Computed values

Calculations on FeScSi (Pnma, no. 62) with r2SCAN meta-GGA yield a convex hull distance ΔE_hull of 0.0 meV atom⁻¹, a cohesive energy per atom of 5.06 eV/atom, a D(E_F) of 0.41 per eV per atom, an unenhanced Sommerfeld coefficient γ of 2.91 mJ/(mol K²) and a D_calc of 4.64 g cm⁻³.
With r2SCAN meta-GGA, we obtain for Au5MgSr (I-4m2, no. 119) a convex hull distance ΔE_hull of 0.0 meV atom⁻¹, a cohesive energy per atom of 3.52 eV/atom, a D(E_F) of 0.33 per eV per atom, an unenhanced Sommerfeld coefficient γ of 5.53 mJ/(mol K²), a D_calc of 12.89 g cm⁻³ and a formation energy per atom including spin-orbit coupling of -0.576 eV/atom.
Calculations on Pt19Ge12 (C2, no. 5) with r2SCAN meta-GGA yield a convex hull distance ΔE_hull of 105 meV atom⁻¹, a cohesive energy per atom of 5.32 eV/atom, a D(E_F) of 0.30 per eV per atom, an unenhanced Sommerfeld coefficient γ of 21.7 mJ/(mol K²), a D_calc of 14.75 g cm⁻³ and a formation energy per atom including spin-orbit coupling of -0.294 eV/atom.
With r2SCAN meta-GGA, we obtain for Pt2PdCuO6 (Cmmm, no. 65) a convex hull distance ΔE_hull of 4 meV atom⁻¹, a cohesive energy per atom of 4.30 eV/atom, a D(E_F) of 0.19 per eV per atom, an unenhanced Sommerfeld coefficient γ of 4.4 mJ/(mol K²), a D_calc of 9.81 g cm⁻³ and a formation energy per atom including spin-orbit coupling of -0.670 eV/atom.